We ran DFT-PBEsol on Nb2Au3 (Immm) and found that its D(E) averaged from about 0.2 eV below to about 0.2 eV above E_F is 0.734 states/eV per atom.
We ran DFT-HSE06 on a (001)-cut slab of Sc-Ni-Al compound ScNiAl2 (thickness ≈ 13 Å, Sn substituted for the outermost Al) (remark: doubtful: the average over energy may be far from the value at the Fermi level itself, and can even change the other way) and found that its D(E) averaged from about 0.2 eV below to about 0.2 eV above E_F is 0.554 states/eV per atom.
When HfMoWN3 (hafnium molybdenum tungsten nitride) (Imm2, No. 44) (at 7.5 GPa) is calculated with HSEsol, the D(E) averaged from about 0.2 eV below to about 0.2 eV above E_F is 0.359 states/eV per atom.
We ran GAM on MgCuZnCdSe4 (I-4, No. 82) (at 6 GPa) and found that its D(E) averaged from about 0.2 eV below to about 0.2 eV above E_F is 0.696 states/eV per atom.
We ran r2SCAN+SOC on the (001) surface of Hf3Ti2N5 (I4/mmm) (11.0 Å film) and found that its D(E) averaged from about 0.2 eV below to about 0.2 eV above E_F is 0.430 states/eV per atom.
We ran WC on BaTiP2 (barium titanium phosphide) (R-3m, No. 166) and found that its D(E) averaged from about 0.2 eV below to about 0.2 eV above E_F is 0.284 states/eV per atom and its Fermi velocity averaged over the Fermi surface is 4.807 10⁵ m/s.
We ran vdW-DF-cx on the (010) surface of Rh2B (Pnma) (7.5 Å film) and found that its D(E) averaged from about 0.2 eV below to about 0.2 eV above E_F is 1.062 states/eV per atom.
When the In-Au-Sn compound In3Au4Sn (Im-3m, No. 229) (with the lattice vectors of Mg3Au4Sn) is calculated with DFT-r2SCAN, the D(E) averaged from about 0.2 eV below to about 0.2 eV above E_F is 0.355 states/eV per atom.
We ran DFT-PBEsol on GePb3C3Sn (Amm2, No. 38) and found that its D(E) averaged from about 0.2 eV below to about 0.2 eV above E_F is 0.184 states/eV per atom, its Hill-averaged shear modulus G_H is 31.31 GPa, its VRH-averaged elastic modulus E is 82.69 GPa, its Poisson's ratio from the Hill-averaged bulk and shear moduli is 0.321, its longitudinal sound speed in the polycrystalline material is 3.735 km s⁻¹ and its polycrystalline transverse sound velocity is 1.919 km s⁻¹.
When the V-Ni compound V5Ni (P2/m, No. 10) (+1% biaxial strain parallel to (001)) is calculated with DFT-r2SCAN, the D(E) averaged from about 0.2 eV below to about 0.2 eV above E_F is 1.198 states/eV per atom.
When the Mn-Ni-Fe compound MnNi5Fe2 (I4/mmm, No. 139) is calculated with rev-vdW-DF2+SOC, the D(E) averaged from about 0.2 eV below to about 0.2 eV above E_F is 0.881 states/eV per atom, the maximum atom-resolved spin moment is 3.138 Bohr magnetons and the largest magnitude of the atomic orbital moment μ_L is 0.053 Bohr magnetons.
We ran WC on the Co-Ni-Ga compound CoNi2Ga (P4/mmm, No. 123) (-3% uniaxial deformation along [001], cell otherwise fixed) and found that its D(E) averaged from about 0.2 eV below to about 0.2 eV above E_F is 1.194 states/eV per atom, its Fermi velocity averaged over the Fermi surface is 1.910 10⁵ m/s, its degree of spin polarisation around E_F is -72.49 % and its maximum atom-resolved spin moment is 1.313 Bohr magnetons.
We ran rVV10 on Hf3Se4Te2 (C2/m) (-4.5% biaxial strain in the (100) plane) and found that its D(E) averaged from about 0.2 eV below to about 0.2 eV above E_F is 0.195 states/eV per atom, its E_strain is 23.13 meV atom⁻¹ and its ⟨σ_∥⟩ (tension positive) is -2.395 GPa.
When the Ru-Ir compound Ru7Ir (Cmm2, No. 35) is calculated with DFT (LDA), the D(E) averaged from about 0.2 eV below to about 0.2 eV above E_F is 0.780 states/eV per atom.
When the K-Sr-Mg-In compound KSrMgIn (F-43m, No. 216) is calculated with BEEF-vdW, the D(E) averaged from about 0.2 eV below to about 0.2 eV above E_F is 0.970 states/eV per atom and the Fermi velocity averaged over the Fermi surface is 4.657 10⁵ m/s.
We ran vdW-DF on PtAg5 (C2/m) and found that its D(E) averaged from about 0.2 eV below to about 0.2 eV above E_F is 0.327 states/eV per atom.
When ruthenium (Pm-3n, No. 223) is calculated with WC, the D(E) averaged from about 0.2 eV below to about 0.2 eV above E_F is 1.374 states/eV per atom.
When NbPtS2Se2 (R3m, No. 160) (at 3 GPa) is calculated with DFT (LDA), the D(E) averaged from about 0.2 eV below to about 0.2 eV above E_F is 0.491 states/eV per atom.
When the Mo-Ru-Al compound MoRu5Al4 (P4/mmm, No. 123) is calculated with DFT (LDA), the D(E) averaged from about 0.2 eV below to about 0.2 eV above E_F is 0.758 states/eV per atom.
We ran HSE03 on the (101) surface of LaCr2P2 (I4/mmm) (10.7 Å film) and found that its D(E) averaged from about 0.2 eV below to about 0.2 eV above E_F is 0.383 states/eV per atom, its degree of spin polarisation around E_F is -26.45 % and its maximum atom-resolved spin moment is 3.408 Bohr magnetons.
When the Ti-Au compound TiAu2 (I4/mmm, No. 139) is calculated with DFT-r2SCAN, the D(E) averaged from about 0.2 eV below to about 0.2 eV above E_F is 0.454 states/eV per atom, the Fermi velocity averaged over the Fermi surface is 3.345 10⁵ m/s, the degree of spin polarisation around E_F is 44.19 % and the maximum atom-resolved spin moment is 0.484 Bohr magnetons.
When PtPdSi (Amm2) (+3% uniaxial strain along [100]) is calculated with DFT-r2SCAN, the D(E) averaged from about 0.2 eV below to about 0.2 eV above E_F is 0.214 states/eV per atom, the E_strain is 3.132 meV atom⁻¹ and the uniaxial stress (tension positive) is 2.643 GPa.
When the (100) surface plane of Ca-Pt-Zn-Al compound CaPtZnAl2 (I4mm, No. 107) (film 6.2 angstroms in thickness) is calculated with DFT (LDA), the D(E) averaged from about 0.2 eV below to about 0.2 eV above E_F is 0.506 states/eV per atom.
We ran SCAN on L21 MnCo2Si (+4.5% biaxial strain parallel to (110)) and found that its D(E) averaged from about 0.2 eV below to about 0.2 eV above E_F is 0.315 states/eV per atom, its Fermi velocity averaged over the Fermi surface is 5.302 10⁵ m/s, its degree of spin polarisation around E_F is 85.21 % and its maximum atom-resolved spin moment is 3.235 Bohr magnetons. Experimentally, unstrained MnCo2Si (Heusler, Fm-3m) has an ordered moment of 3.57 μB (for Mn).